Simulation summary

## Bi14WO24 (space group I4/m, No. 87)
DFT (r2SCAN) results
spin polarization ratio at the Fermi level: 82 %